First-principles data

| Compound | Symmetry | Method | HSE06 band gap of the underlying bands, including spin–orbit coupling [eV] |
|---|---|---|---|
| Rb2ZnSnTe4 | I-42m, #121 | r2SCAN's bands fitted to HSE06's (with spin-orbit coupling) | 1.19 |